Crystal & Symmetry & Functional & Result & measured \\
\hline
La$_2$SiBr$_2$ & P2$_1$/m, no. 11 & r²SCAN+rVV10 & density 5.39 g/cm³; energy above competing phases 26 meV/atom; cohesive energy 4.87 eV/atom; states at Fermi level 0.16 per eV per atom & - \\
perovskite PuCrO$_3$ & - & r²SCAN+U & density 9.97 g/cm³; energy above competing phases -11 meV/atom & density = 9.727 g/cm³ (perovskite, from unit-cell volume) \\